Crystal & Theory & Unit-cell volume [Å³] & Number of atoms in the cell \\
\hline
sellaite (MgF$_{2}$) & r2SCAN meta-GGA & 65.07 & 6 \\